First-principles data

At the DFT-HSE06 level, RbPbGaO4 in I-4 shows a calculated smallest direct band-gap energy E_g,dir of 2.98 eV and a mass density of 5.12 g/cm^3.